Computed values

Formula, Symmetry, Theory, Result
InNbO₄ (indium orthoniobate), F4̄3m, SCAN+rVV10, unit-cell volume (Z = 4) 700.6 Å³
AsAuSr, P6₃/mmc, PET-MAD-S 1.6 (machine-learned potential), unit-cell volume (6 atoms) 148.4 Å³